r2SCAN run on rhombohedral manganese scandium vanadium oxide MnSc2VO6 (R3) finished: energy above the lowest-energy combination of other phases = 51 meV/atom, cohesive energy Ec = 6.38 eV/atom